Computed values

Crystal & Space group & Theory & Result \\
\hline
Ca$_8$Si$_{11}$ (calcium silicide) & Imm2, orthorhombic & r²SCAN & Drude plasma energy ħΩ_p 2.09 eV; root mean square (RMS) electron velocity on the Fermi surface 3.01 ×10⁵ m/s; product of electrical resistivity ρ and carrier mean free path λ 37.0 ×10⁻¹⁶ Ω m²; smallest intraband plasma frequency 1.24 eV; Drude plasma energy (maximum over directions) 2.56 eV; product of bulk resistivity and mean free path (ρ$_{0λ}$) along the optimal axis 26.3 ×10⁻¹⁶ Ω m² \\
BaFePu2N4 & Cmcm & r²SCAN & Drude plasma energy ħΩ_p 0.55 eV; root mean square (RMS) electron velocity on the Fermi surface 0.58 ×10⁵ m/s; product of electrical resistivity ρ and carrier mean free path λ 104 ×10⁻¹⁶ Ω m²; smallest intraband plasma frequency 0.25 eV; Drude plasma energy (maximum over directions) 0.72 eV; product of bulk resistivity and mean free path (ρ$_{0λ}$) along the optimal axis 63.4 ×10⁻¹⁶ Ω m² \\
Nb$_5$ZnSb$_2$ (niobium zinc antimonide) & I4/mcm, tetragonal & r²SCAN & Drude plasma energy ħΩ_p 2.55 eV; root mean square (RMS) electron velocity on the Fermi surface 2.59 ×10⁵ m/s; product of electrical resistivity ρ and carrier mean free path λ 22.9 ×10⁻¹⁶ Ω m²; smallest intraband plasma frequency 2.35 eV; Drude plasma energy (maximum over directions) 2.91 eV; product of bulk resistivity and mean free path (ρ$_{0λ}$) along the optimal axis 19.3 ×10⁻¹⁶ Ω m² \\
intermetallic Sr$_2$Pd$_2$In & Fdd2, orthorhombic & r²SCAN & Drude plasma energy ħΩ_p 2.17 eV; root mean square (RMS) electron velocity on the Fermi surface 2.73 ×10⁵ m/s; product of electrical resistivity ρ and carrier mean free path λ 34.4 ×10⁻¹⁶ Ω m²; smallest intraband plasma frequency 1.64 eV; Drude plasma energy (maximum over directions) 2.57 eV; product of bulk resistivity and mean free path (ρ$_{0λ}$) along the optimal axis 28.6 ×10⁻¹⁶ Ω m² \\
NdGa & Cmcm & r²SCAN & Drude plasma energy ħΩ_p 2.94 eV; root mean square (RMS) electron velocity on the Fermi surface 3.29 ×10⁵ m/s; product of electrical resistivity ρ and carrier mean free path λ 20.4 ×10⁻¹⁶ Ω m²; smallest intraband plasma frequency 2.64 eV; Drude plasma energy (maximum over directions) 3.47 eV; product of bulk resistivity and mean free path (ρ$_{0λ}$) along the optimal axis 14.7 ×10⁻¹⁶ Ω m² \\
Zr4Rh7Si6 & Im-3m & r²SCAN & Drude plasma energy ħΩ_p 2.05 eV; root mean square (RMS) electron velocity on the Fermi surface 2.78 ×10⁵ m/s; product of electrical resistivity ρ and carrier mean free path λ 34.7 ×10⁻¹⁶ Ω m² \\
intermetallic YPt$_4$ZnAl$_2$ & R$\bar{3}$m, rhombohedral & r²SCAN & Drude plasma energy ħΩ_p 5.26 eV; root mean square (RMS) electron velocity on the Fermi surface 7.67 ×10⁵ m/s; product of electrical resistivity ρ and carrier mean free path λ 14.1 ×10⁻¹⁶ Ω m²; smallest intraband plasma frequency 3.50 eV; Drude plasma energy (maximum over directions) 5.95 eV; product of bulk resistivity and mean free path (ρ$_{0λ}$) along the optimal axis 10.9 ×10⁻¹⁶ Ω m² \\
CuPd4Se8 & R-3m & r²SCAN & Drude plasma energy ħΩ_p 3.02 eV; root mean square (RMS) electron velocity on the Fermi surface 5.11 ×10⁵ m/s; product of electrical resistivity ρ and carrier mean free path λ 29.8 ×10⁻¹⁶ Ω m²; smallest intraband plasma frequency 2.69 eV; Drude plasma energy (maximum over directions) 3.18 eV; product of bulk resistivity and mean free path (ρ$_{0λ}$) along the optimal axis 27.2 ×10⁻¹⁶ Ω m² \\
intermetallic PdAu$_2$Sn$_4$ & C2/m, monoclinic & r²SCAN & Drude plasma energy ħΩ_p 6.13 eV; root mean square (RMS) electron velocity on the Fermi surface 9.86 ×10⁵ m/s; product of electrical resistivity ρ and carrier mean free path λ 13.7 ×10⁻¹⁶ Ω m²; smallest intraband plasma frequency 4.74 eV; Drude plasma energy (maximum over directions) 7.24 eV; product of bulk resistivity and mean free path (ρ$_{0λ}$) along the optimal axis 10.5 ×10⁻¹⁶ Ω m² \\
Ag$_3$Mn$_4$ZrO$_{12}$ (silver manganese zirconium oxide) & Im$\bar{3}$, cubic & r²SCAN+U & Drude plasma energy ħΩ_p 2.51 eV; root mean square (RMS) electron velocity on the Fermi surface 3.63 ×10⁵ m/s; product of electrical resistivity ρ and carrier mean free path λ 29.8 ×10⁻¹⁶ Ω m²; current spin polarization 100 % \\
intermetallic Y$_3$ScAl$_4$ & P4/mmm, tetragonal & r²SCAN & Drude plasma energy ħΩ_p 3.28 eV; root mean square (RMS) electron velocity on the Fermi surface 5.25 ×10⁵ m/s; product of electrical resistivity ρ and carrier mean free path λ 25.4 ×10⁻¹⁶ Ω m²; smallest intraband plasma frequency 2.68 eV; Drude plasma energy (maximum over directions) 3.55 eV; product of bulk resistivity and mean free path (ρ$_{0λ}$) along the optimal axis 22.1 ×10⁻¹⁶ Ω m² \\
Ti$_4$SiB & P4/mcc, tetragonal & r²SCAN & Drude plasma energy ħΩ_p 3.44 eV; root mean square (RMS) electron velocity on the Fermi surface 2.83 ×10⁵ m/s; product of electrical resistivity ρ and carrier mean free path λ 12.7 ×10⁻¹⁶ Ω m²; smallest intraband plasma frequency 2.88 eV; Drude plasma energy (maximum over directions) 4.33 eV; product of bulk resistivity and mean free path (ρ$_{0λ}$) along the optimal axis 8.86 ×10⁻¹⁶ Ω m² \\